Calculated properties

Q: What does HSE06 hybrid DFT give for V_As in zincblende boron arsenide (remark: v_As(-1) can rearrange into a lower defect; another spin is within 0.1 eV)?
A: The μ_spin(q = -1) is 0 μ_B.

Task: estimate the r2SCAN+U+rVV10 result for V₂O₃(OH)₂ (space group C2/m, no. 12) (remark: the magnetic order is undecided).
Answer: magnetic moment per atom 0.22 Bohr magnetons per atom

Task: estimate the r2SCAN + SOC result for positive charge carriers (holes) in defect chalcopyrite cadmium aluminum selenide.
Answer: S at carrier concentration 1e+18 cm⁻³ and T = 600 K 757 μV K⁻¹, S at carrier concentration 1e+19 cm⁻³ and T = 600 K 558 μV K⁻¹, S at carrier concentration 1e+20 cm⁻³ and T = 600 K 362 μV K⁻¹ and S at carrier concentration 1e+21 cm⁻³ and T = 600 K 176 μV K⁻¹

Q: What does r2SCAN meta-GGA give for ZnInAlS₄ (space group I4̄, no. 82)?
A: The me* in the ab plane is 0.25 m0 and the effective electron mass in the c direction is 0.35 m0.

Q: What does HSE06 + SOC give for mobile electrons in CaAg₂PdF₆ (space group C2/m, no. 12) (remark: The electrons are so heavy that they may hop rather than move in bands, which the calculation assumes)?
A: The maximum S²σ/τ at 300 K is 11 ×10¹⁰ W/(m K² s), the maximum S²σ/τ at 600 K is 9.7 ×10¹⁰ W/(m K² s) and the maximum S²σ/τ at 900 K is 7.8 ×10¹⁰ W/(m K² s).

Task: estimate the r2SCAN meta-GGA result for a neutral S vacancy in Sr4CaMn2O6S2 (space group P-4m2) (S-rich).
Answer: E_form 4.01 eV

Q: What does r2SCAN + SOC give for mobile electrons in MgZnSn₂As₄ (space group I4̄, no. 82) (remark: The undoped crystal's own electrons and holes change the coefficient by 10 μV/K or more up to 10¹⁸ per cm³ at 900 K, and the second set's often at heavier doping and lower temperature too. Those values hang on the gap, and on giving electrons and holes the same relaxation time. r2SCAN usually makes a gap too narrow. HSE06 gives these bands a gap of 0.93 eV)?
A: The maximum S²σ/τ at 300 K is 3.7 ×10¹⁰ W/(m K² s), the maximum S²σ/τ at 600 K is 13 ×10¹⁰ W/(m K² s) and the maximum S²σ/τ at 900 K is 27 ×10¹⁰ W/(m K² s).

Q: What does r2SCAN meta-GGA give for Ti₃TaC₄(210) surface (space group Pm3̄m, no. 221) (top layer Ti₂C₂, then TiTaC₂)?
A: The vacuum work function is 3.82 eV.